Computed values

BaCo2Cu in Cm by PBEsol -> unit cell volume (Z = 2) 154.1 Å³, volume per atom 19.26 Å³
TlAsS2 in P21/c by r2SCANh -> volume of the conventional unit cell (Z = 8) 870.1 Å³